Simulation summary

Ba2AuAl3 (Fmmm) / r²SCAN / cell volume V (Z = 8): 1462 Å³ / volume per atom: 30.46 Å³
CdHg2Zn2Te5 (#119) / HSE06 / cell volume V: 654.1 Å³ / number of formula units Z: 2
BaGaGeH (#156) / LDA / cell volume V (Z = 1): 80.01 Å³
NaAuTe (Pmma) / r²SCAN+rVV10 / cell volume V: 168.6 Å³ / number of formula units Z: 2 / volume per atom: 28.10 Å³
Ba2NdNbO6 (C2/m) / SevenNet-0 (machine-learned potential) / cell volume V: 327.5 Å³ / number of formula units Z: 2
Sr2CoZnO2Te2 (#156) / HSE06 / cell volume V: 188.2 Å³ / number of atoms in the cell: 8
In4Al2NSbAs4 (#6) / HSEsol / cell volume V: 291.9 Å³ / number of formula units Z: 1
ZrTi2N3 (#71) / r²SCAN / cell volume V (Z = 2): 125.5 Å³
Ge5C3 (#215) / r²SCAN / cell volume V (Z = 1): 115.2 Å³
Ag2Cu3Zn (P4/mmm) / r²SCAN+rVV10 / cell volume V (6 atoms): 81.24 Å³
HfSi2O6 (C222) / PET-OMAD-S (machine-learned potential) / cell volume V (18 atoms): 304.6 Å³ / volume per atom: 16.92 Å³
Tl4Nb2O7 (#164) / r²SCAN / cell volume V (Z = 1): 266.1 Å³ / volume per atom: 20.47 Å³
TiRu5Si4 (#166) / r²SCAN / cell volume V (hexagonal axes, 30 atoms): 381.0 Å³ / volume per atom: 12.70 Å³
quaternary Heusler CrFeCoGe (#216) / r²SCAN+rVV10 / cell volume V (Z = 4): 180.9 Å³ / volume per atom: 11.31 Å³
MgPt (#123) / HSEsol / cell volume V: 30.23 Å³ / number of atoms in the cell: 2 / volume per atom: 15.12 Å³
CsMnF4 (#127) / r²SCAN+U / cell volume V (Z = 2): 204.2 Å³ / volume per atom: 17.02 Å³